First-principles data

* InSbS [P21/m]: PBEsol hole mass (harmonic mean over directions) 0.439 m_e, shear modulus (Hill average) 19.03 GPa, Young's modulus (Hill average) 47.21 GPa, Poisson's ratio (Hill average) 0.241, longitudinal speed of sound in a polycrystal 3.152 km/s
* PAt3 [R-3]: TASK hole mass (harmonic mean over directions) 0.822 m_e